DFT results

crystal & symmetry & method & result \\
\hline
NbTbBa2O6 & I4/m & r²SCAN & centre of the most intense infrared absorption band 498 cm⁻¹; intensity of the strongest infrared line 3149 km/mol; IR intensity summed over all modes 13014 km/mol; wavenumber of the highest-lying longitudinal polar phonon 691 cm⁻¹ \\
Ir3Co4 & Immm & r²SCAN & ρ 15.4 g/cm^3 \\
In4RhBa & Cmcm & r²SCAN & density of states at the Fermi level 0.46 per eV per atom \\
Pt12Cu3Ga & P4/mmm & r²SCAN & lightness (L*) 87; CIE a* 0.00; CIE 1976 b* coordinate 5; chroma (C*_ab) 5 \\